First-principles data

Ba₃In₇Ga₄ (space group C2/m) / r²SCAN / unit-cell volume (28 atoms): 767.8 Å³ / volume per atom: 27.42 Å³
Pr₂Fe₃Ga₉ (space group Cmcm) / GGA-PBE / unit cell volume: 955.9 Å³ / number of atoms in the cell: 56
Ti4NbWAl6 (space group C2/m) / r2SCAN+D3(BJ)-ATM / conventional cell volume (24 atoms): 377.2 Å³
ordered ZnS₀.₇₅Se₀.₂₅ (space group Pm) / GGA-PBE / unit cell volume: 166.4 Å³ / number of atoms in the cell: 8
InHf₃N₂ (space group P6₃/mmc) / r²SCAN / unit cell volume: 179.3 Å³ / number of formula units Z: 2
VZrCN (space group R3m) / PET-OMAD-S (machine-learned potential) / volume of the unit cell (hexagonal axes): 124.2 Å³ / number of atoms in the cell: 12
CoFe (space group Cmmm) / GGA-PBE / unit cell volume (4 atoms): 45.68 Å³ / volume per atom: 11.42 Å³
dipotassium magnesium dicarbonate (space group R3̄m) / GGA-PBEsol / unit cell volume (hexagonal axes, 33 atoms): 395.7 Å³